Calculated properties

## Fe2Co3 [I4/mmm]
r²SCAN results
net spin moment: 2.27 μ_B/atom

## Pd4GaBi [Pmna]
r²SCAN results
unscreened plasma frequency: 4.36 eV
root-mean-square Fermi velocity: 5.71 ×10⁵ m/s
ρλ: 15.7 ×10⁻¹⁶ Ω m²
minimum plasma frequency: 4.16 eV
maximum plasma frequency: 4.73 eV
resistivity × MFP along the best axis: 13.4 ×10⁻¹⁶ Ω m²

## GaTaO4 [C2/m]
r²SCAN results
electron occupation of the 2p subshell per oxygen atom: 4.9
DOS-weighted average of E − E_VBM over occupied O 2p states: -2.36 eV

## Ni3O2(BO3) [P2/m]
r²SCAN+U results
PDOS(E_F) of nickel 3d orbitals per eV per atom of Ni: 0.23
PDOS(E_F) of boron 2p orbitals per eV per atom of B: 0.006
PDOS(E_F) of oxygen 2p orbitals per eV per atom of O: 0.32

## InAlO3 [P63/mmc]
r²SCAN results
m_e*: 0.30 mₑ

## alpha-MnTe [P63/mmc]
HSE results
calculated E_g: 1.32 eV
measured: optical gap 1.35 eV (hexagonal, 80 K, optical absorption)

## hexagonal GaN, (Ge_Ga + F_i) complex
HSE results
net magnetic moment of the defect with charge +2: 0 μ_B
net magnetic moment of the defect with charge 0: 0 μ_B

## ZrCoGe [Pnma], +0.5% biaxial strain in the (001) plane
r²SCAN+SOC results
density of states N(E) averaged over approximately E_F ± 0.4 eV: 0.669 states/eV per atom

## SiSeS [C2/m], Mn_Si defect
HSE results
(0/-1) thermodynamic transition level above the valence band edge: 1.12 eV
(0/-1) thermodynamic transition level below the conduction band edge: 2.02 eV
(-1/-2) thermodynamic transition level above the valence band edge: 2.39 eV
(-1/-2) thermodynamic transition level below the conduction band edge: 0.75 eV

## Ba2AgP2 [C2/m]
r²SCAN with spin–orbit coupling results
spin splitting ΔE_VB: 0.00 meV
valence-band spin-splitting strength α_v: 0.00 eV Å
spin splitting Δ_CB: 0.00 meV
spin-splitting parameter α of the conduction band: 0.00 eV Å

## TiICl2 [P-1]
r²SCAN+U+rVV10 results
Ti atomic magnetic moment μ(Ti): 0.84 μ_B

## diamond cubic Si, (Au_Si + O_i) complex
HSE results
remark: shallow levels aren't counted
most positive stable charge state: 1 e
q_min (most negative stable charge): -1 e

## Na3TcN3 [P2_1/c]
r²SCAN results
EFG V_zz (Tc): -8.87 ×10²¹ V/m²
quadrupole asymmetry parameter for technetium: 0.72
magnitude of the Tc quadrupole coupling constant: 27.7 MHz
position of the highest-frequency peak in the technetium NQR spectrum: 4.41 MHz

## MoO [P-1]
r²SCAN results
ΔH_f: -1.51 eV atom⁻¹

## Y3ScNi8 [R3m]
r²SCAN results
PDOS(E_F) of yttrium 4d orbitals per eV per atom of Y: 0.32
PDOS(E_F) of scandium 3d orbitals per eV per atom of Sc: 0.42
PDOS(E_F) of nickel 3d orbitals per eV per atom of Ni: 0.35

## a-Al2HfO5, vanadium-on-hafnium substitution, mean over sites
HSE results
remark: this method failed its lab check; a learned potential made the glass
(+1/0) thermodynamic transition level above the valence band edge: 1.86 eV
(+1/0) thermodynamic transition level below the conduction band edge: 3.87 eV
(0/-1) thermodynamic transition level above the valence band edge: 2.80 eV
(0/-1) thermodynamic transition level below the conduction band edge: 2.93 eV
(-1/-2) thermodynamic transition level above the valence band edge: 4.73 eV
(-1/-2) thermodynamic transition level below the conduction band edge: 1.00 eV